First-principles data

compound; space group; theory; result
CuNiCo2; P4mm, tetragonal; r2SCAN; "electric field gradient V_zz at Ni -0.77 ×10²¹ V/m²; quadrupole asymmetry parameter for nickel 0.00; magnitude of the Ni quadrupole coupling constant 3.03 MHz; max. NQR freq. (Ni) 1.52 MHz; electric field gradient V_zz at Cu 0.04 ×10²¹ V/m²; quadrupole asymmetry parameter for copper 0.00"
Mo4TaHf; Cmmm, orthorhombic; LDA; average DOS within approximately ±0.2 eV of the Fermi level 0.515 states/eV per atom